When orthorhombic Ba4GaSn3 (No. 25) is calculated with r2SCAN, the average Bader volume of Ba is 33.2 Å^3, the average Bader volume of Ga is 40.0 Å^3 and the average Bader volume of Sn is 46.5 Å^3.